DFT results

## SnGeSc2In2Se8 (C222)
PET-OMAD-S (machine-learned potential) results
unit-cell volume: 678.8 Å³
number of atoms in the cell: 28

## GePb10C (P3m1)
GGA-PBEsol results
unit-cell volume (12 atoms): 426.0 Å³

## InCr2BS6 (Pna21)
r2SCAN+rVV10 results
unit-cell volume (40 atoms): 708.8 Å³
volume per atom: 17.72 Å³

## LaIr3B2 (C2/m)
r²SCAN results
unit-cell volume: 358.3 Å³
number of atoms in the cell: 24

## Ni2CuIn3 (P-3m1)
LDA results
unit-cell volume (6 atoms): 88.98 Å³

## Na2TaH6 (P-62m)
r²SCAN results
unit-cell volume (Z = 1): 83.70 Å³

## nickeline (nickel arsenide) (P63/mmc)
r²SCAN results
unit-cell volume: 56.29 Å³
number of atoms in the cell: 4

## NiSnSb2 (R3m)
LDA results
unit-cell volume (hexagonal axes, Z = 3): 327.6 Å³

## GaAl2MoTe6 (P1)
r2SCAN+rVV10 results
unit-cell volume (Z = 8): 2400 Å³

## ScAgGa (Amm2)
HSE results
unit-cell volume: 111.9 Å³
number of formula units Z: 2

## Sn3SiO8 (Immm)
r²SCAN results
unit-cell volume: 264.3 Å³
number of formula units Z: 2

## Ti5Ga4 (P63/mcm)
r²SCAN results
unit-cell volume: 288.0 Å³
number of atoms in the cell: 18

## KCuO (P4/mmm)
GGA-PBE results
unit-cell volume (Z = 1): 59.50 Å³

## 6R-CaGe2 (R-3m)
GGA-PBE results
unit-cell volume (hexagonal axes): 439.9 Å³
number of formula units Z: 6

## Ti3Ta4W2 (P-1)
r²SCAN results
unit-cell volume: 308.3 Å³
number of formula units Z: 2
volume per atom: 17.13 Å³

## K6Lu5VO12 (R3m)
r2SCAN+U results
unit-cell volume (hexagonal axes): 1092 Å³
number of atoms in the cell: 72